First-principles data

Q: What does r²SCAN give for Ga2Ba3Si2 (space group Immm, orthorhombic)?
A: The cell volume V is 428.5 Å³ and the number of atoms in the cell is 14.

Task: estimate the r²SCAN result for Zn6Pr2Si3 (space group P-62m, hexagonal).
Answer: cell volume V (11 atoms) 199.9 Å³ and volume per atom 18.17 Å³

Q: What does PET-MAD-S 1.6 (machine-learned potential) give for GeBi2S2Te2 (space group I-4m2)?
A: The cell volume V is 419.8 Å³, the number of formula units Z is 2 and the volume per atom is 29.99 Å³.

Q: What does SevenNet-l3i5 (machine-learned potential) give for Zn4FeSc5 (space group P4/mmm, tetragonal)?
A: The cell volume V is 180.1 Å³ and the number of atoms in the cell is 10.

Q: What does r2SCAN+rVV10 give for C18H17N3O (space group P21/m, monoclinic)?
A: The cell volume V (Z = 2) is 730.1 Å³ and the volume per atom is 9.360 Å³.

Task: estimate the MACE-MPA-0 (machine-learned potential) result for Pd7Mn (space group I4/mmm, tetragonal).
Answer: cell volume V 247.4 Å³, number of formula units Z 2 and volume per atom 15.46 Å³

Q: What does PBE+D3(BJ) give for SnZrS2Se2 (space group Pm, monoclinic)?
A: The cell volume V (6 atoms) is 144.2 Å³.

Q: What does r²SCAN give for Cu3Pt5 (space group R-3m, rhombohedral)?
A: The cell volume V (hexagonal axes) is 337.4 Å³ and the number of atoms in the cell is 24.